Calculated properties

DFT-r2SCAN run on Ti4VN (Cmc21) finished: E above hull = 79 meV atom⁻¹, cohesive energy = 5.35 eV atom⁻¹, density of states at the Fermi level = 0.73 per eV per atom, γ_bare = 10.32 mJ/(mol K²), volumetric mass density = 4.85 g/cm^3